DFT results

Within MACE-MPA-0 (machine-learned potential), monoclinic AgVS$_2$ (C2/m) is found to have a unit cell volume (8 atoms) of 139.6 Å³.

Within r²SCAN, tetragonal ZnAl$_2$SiAs$_4$ (I$\bar{4}$2m) is found to have a unit cell volume of 355.0 Å³ and a number of formula units Z of 2.

orthorhombic vanadium pentoxide (Pmmn) was studied in GGA-PBEsol, where its unit cell volume (14 atoms) equals 174.9 Å³ and its volume per atom equals 12.49 Å³.

Bi2GeSe4 (R3m) was studied in r²SCAN+D4, where its unit cell volume (hexagonal axes, Z = 3) equals 580.0 Å³ and its volume per atom equals 27.62 Å³.

Within r²SCAN, orthorhombic SrLa$_2$TiN$_4$ (Cmcm) is found to have a unit cell volume of 566.4 Å³ and a number of formula units Z of 4.

Within r²SCAN, Li2BaAsP (I4mm) is found to have a unit cell volume of 210.3 Å³ and a number of atoms in the cell of 10.

BeAg2SnS4 (I-4) was studied in GGA-PBEsol, where its unit cell volume (Z = 2) equals 328.9 Å³ and its volume per atom equals 20.56 Å³.

TlYbF3 (Pm-3m) was studied in HSE, where its unit cell volume (5 atoms) equals 96.00 Å³ and its volume per atom equals 19.20 Å³.

cubic magnesium orthogermanate (Mg$_2$GeO$_4$) (Fd$\bar{3}$m) was studied in LDA, where its unit cell volume equals 547.4 Å³ and its number of formula units Z equals 8.

Within GGA-PBE, TaNbCN (R3m) is found to have a unit cell volume (hexagonal axes) of 133.5 Å³ and a number of formula units Z of 3.

cubic potassium oxide (K$_2$O) (Fm$\bar{3}$m) was studied in GGA-PBE, where its unit cell volume (12 atoms) equals 271.0 Å³.

monoclinic LiW$_2$O$_4$I$_2$Br$_3$ (C2/c) was studied in r²SCAN+rVV10, where its unit cell volume equals 1129 Å³, its number of atoms in the cell equals 48 and its volume per atom equals 23.52 Å³.